Calculated properties

Calculations on hexagonal TaNi6Al (space group P6_3/mmc, no. 194) with GGA-PBE yield a magnetic moment of 0.00 μB per formula unit.
Calculations on CuWO3F2 (space group P21/m) with r2SCAN meta-GGA yield a magnetic moment of 0.00 μB per formula unit.